crystal & symmetry & system & functional & work function [eV] \\
\hline
Ca$_5$Si$_3$F (112) surface & I4/mcm & - & DFT (r2SCAN) & 2.44 \\
GaZr$_2$Y (110) surface & Cmcm & 12.5 Å slab & DFT (r2SCAN) & 3.11 \\
InPt$_2$La (0001) surface & P6$_3$/mmc & terminated by half a plane of Pt over In & DFT (r2SCAN) & 4.26 \\
Ir5CoAl4 & - & (110) film, about 8 Å thick, with Rh for the outermost Co & DFT (PBEsol) & 5.07 \\
MgLaGe (001) surface & P4/nmm & terminated by La over Ge & DFT (r2SCAN) & 2.68 \\
Bi$_2$HgSn$_2$ (100) surface & P$\bar{1}$ & 8.8 Å slab & DFT-LDA & 4.47 \\
Ni$_7$Co (0001) surface & P$\bar{6}$m2 & terminated by 4 Ni over CoNi$_3$ & DFT (r2SCAN) & 4.92 \\
GaSc$_3$C (310) surface & Pm$\bar{3}$m & - & DFT (r2SCAN) & 3.11 \\
RhIr3 & I4/mmm & (101) surface, ending in half a plane of Rh over Ir & DFT (r2SCAN) & 4.92 \\
LaAl & Cmcm & (100) surface & r2SCAN+rVV10 & 2.42 \\
Y$_2$CaSr$_6$O$_9$ (10$\bar{1}$1) surface & P$\bar{3}$1m & - & r2SCAN+rVV10 & 2.88 \\
SmMn$_2$Si$_2$ & I4/mmm & (103) surface plane & DFT (r2SCAN) & 3.82 \\
BiPd$_2$ (10$\bar{1}$0) surface & P$\bar{6}$2m & 13.3 Å slab & DFT (r2SCAN) & 4.37 \\
K$_2$F (10$\bar{1}$4) surface & P6$_3$/mmc & - & DFT (r2SCAN) & 2.32 \\
Ti$_{11}$Se$_4$ (001) surface & C2/m & terminated by 2 Ti over Se & DFT (r2SCAN) & 3.83 \\
CrB-type manganese monoboride (100) surface & - & 5.8 Å slab & DFT (r2SCAN) & 4.08 \\
PtCaAs (001) surface & I4$_1$md & terminated by Pt over As, Ca and Pt & DFT (r2SCAN) & 4.99 \\
BeZr$_6$B$_{11}$ (30$\bar{3}$4) surface & P$\bar{6}$2m & - & DFT (r2SCAN) & 3.75 \\
AlCu$_3$ (100) surface & P4/mmm & terminated by CuAl over 2 Cu & DFT (r2SCAN) & 4.53 \\
CoHoSi (101) surface & Pnma & - & DFT (r2SCAN) & 2.92 \\
MoNb$_2$Hf (101) surface & Immm & - & DFT (r2SCAN) & 3.71 \\
Al$_5$Cu$_3$NiCo (110) surface & P4mm & 4.1 Å slab & DFT (r2SCAN) & 4.75 \\
zirconium thallium carbide MAX phase (0001) surface & - & terminated by Tl over Zr & DFT (r2SCAN) & 4.39 \\
Hf2TiC2 & C2/m & (20-1) surface & DFT (r2SCAN) & 3.89 \\